First-principles data

Task: estimate the DFT (r2SCAN) result for GaIn4Ag (I4/mcm).
Answer: width of hyperbolic range 0.00 eV and mean interband ε2 from 800 to 2500 nm 87

Q: What does DFT (r2SCAN) give for InZnTiHf (P4mm)?
A: The bulk modulus is 107 GPa.

Q: What does r2SCAN+U give for CoMgSrF6 (P-31c) (T = 300 K)?
A: The frequency below which heat is carried (50%) is 56 cm-1 and the frequency below which heat is carried (90%) is 139 cm-1.

Q: What does DFT (r2SCAN) give for Ga2Zn2Ir3 (R-3m) (remark: metallic, and in good metals electrons carry most of the heat)?
A: The bulk over shear modulus is 3.42, the longitudinal sound speed is 4.41 km/s, the transverse sound speed is 2.02 km/s, the mean sound speed is 2.28 km/s, the Debye temperature is 276 K and the minimum lattice thermal conductivity is 0.78 W/(m K).

Task: estimate the DFT (r2SCAN) result for Ga2Co3Ce (P-62m).
Answer: volume 15.3 Å³ per atom

Task: estimate the DFT (r2SCAN) result for Ni4Pt (I4/m).
Answer: bulk modulus 224 GPa

Q: What does DFT (r2SCAN) give for the (001) surface of Sr2LaPt (P4/nmm) (ending in Sr over Sr and Pt)?
A: The tensile surface stress averaged over directions is 0.2 N/m.

Task: estimate the DFT (r2SCAN) result for Ga2NiY (Cmmm).
Answer: states at the Fermi level 0.45 per eV per atom

Task: estimate the r2SCAN with HSE06 band edges result for a film of IrGa on InAlAs2(110) (remark: this method failed its lab check).
Answer: electron barrier 0.45 eV and hole barrier 0.91 eV

Q: What does DFT (r2SCAN) give for Ga2Mg3Ba4 (C2/m)?
A: The magnetisation is 0.021 T and the spin polarisation at Fermi level is 6 %.

Task: estimate the EAM (force field) result for Ni4PdCo (P3m1) (ε_[11-20] = +2.4%, uniaxial).
Answer: energy relative to the unstrained cell 3.298 meV/atom and uniaxial stress, positive in tension 3.501 GPa

Q: What does DFT (r2SCAN) give for Ca4Mg4O17P4F3 (C2)?
A: The volume is 11.5 Å³ per atom.

Task: estimate the r2SCAN+rVV10 result for TiPdNiSn (F-43m).
Answer: volume 15.2 Å³ per atom

Task: estimate the MACE-MPA-0 (machine-learned potential) result for Zr2HfN (C2) (ε_[100] = +1%, uniaxial).
Answer: lowest optical phonon at the zone centre (negative if imaginary) 78.48 cm⁻¹

Task: estimate the DFT (r2SCAN) result for a (210) slab of ordered In0.75Ga0.25P (P-43m) (a half-occupied layer of InGa termination above P, from the bulk band edges).
Answer: surface ionization energy 5.19 eV

Task: estimate the DFT (r2SCAN) result for Ga3PdRh2Sc3 (P-62m).
Answer: resistivity times mean free path along worst axis 15.8 ×10⁻¹⁶ Ω m²